Calculated properties

Within PET-OMat-S (machine-learned potential), tetragonal Zr₂Hf₃CN₄ [#107] is found to have a conventional cell volume (Z = 2) of 240.7 Å³.
layered perovskite RuSr₂O₄ was studied in AM05, where its conventional cell volume (14 atoms) equals 188.7 Å³.